Computed values

Ga2TeSe4 (C2/m, monoclinic)
functional: vdW-DF3-opt2
remark: doubtful: it includes the strain energy of another functional's geometry
formation energy: -0.39 eV per atom